Computed values

RhCo3Ni2Pt6 (I4/mmm) was studied in HISS (remark: doubtful: the cell isn't fully relaxed), where its cell volume equals 337.7 Å³ and its number of formula units Z equals 2. Cd4HgTe6Zn (P3m1) was studied in B3LYP, where its unit-cell volume equals 433.9 Å³ and its number of atoms in the cell equals 12.